First-principles data

| compound | space group | method | result |
|---|---|---|---|
| β-lead(IV) oxide | P4_2/mnm | PET-OMATPES (a learned potential that was trained on r2SCAN), at its own relaxed structure and not DFT's | volume of the unit cell 85.08 Å³; number of formula units Z 2; volume per atom 14.18 Å³ |
| Zr6CN4O | C2 | MACE-MPA-0 (machine-learned potential) | unit cell volume (Z = 2) 297.4 Å³ |
| CdAu2O4 | I4_1/a | r²SCAN | volume of the unit cell 356.2 Å³; number of formula units Z 4 |
| n = 3 Ruddlesden-Popper Ba4Pb3O10 | - | PBEsol | volume of the conventional unit cell 557.6 Å³; number of formula units Z 2; volume per atom 16.40 Å³ |
| KTlLa4O4Te3 | P4/mmm | r²SCAN | unit cell volume (26 atoms) 650.8 Å³; volume per atom 25.03 Å³ |
| ScInO3 | P6_3/mmc | r²SCAN | unit cell volume (10 atoms) 129.2 Å³ |
| In2AlN2P | C2 | SevenNet-l3i5 (machine-learned potential) | unit cell volume (12 atoms) 204.2 Å³ |
| LiSbSe2 | I4_1/amd | PBEsol | volume of the unit cell 358.2 Å³; number of formula units Z 4 |
| ordered ZnS0.5Se0.5 | Ima2 | PBE | unit cell volume 695.2 Å³; number of atoms in the cell 32; volume per atom 21.72 Å³ |
| Cu3AgCd2Sn2Se8 | C2 | PBEsol | unit-cell volume 794.6 Å³; number of atoms in the cell 32; volume per atom 24.83 Å³ |
| Ge2BiSbTe5 | Cm | PBEsol | volume of the conventional unit cell (18 atoms) 548.2 Å³ |
| SrPdAg4 | P-6m2 | HSE06 | volume of the conventional unit cell (6 atoms) 128.3 Å³; volume per atom 21.38 Å³ |
| Mo5Ge3 | P6_3/mcm | MS2 | volume of the conventional unit cell 239.8 Å³; number of atoms in the cell 16 |
| TiMoReS6 | Cm | rVV10 | volume of the unit cell 333.5 Å³; number of formula units Z 2; volume per atom 18.53 Å³ |
| Mg2CdZn2S5 | I-4m2 | r²SCAN | volume of the conventional unit cell 436.8 Å³; number of formula units Z 2; volume per atom 21.84 Å³ |
| Cd2SbTaAs4 | Pmm2 | PBEsol | unit cell volume 221.3 Å³; number of formula units Z 1 |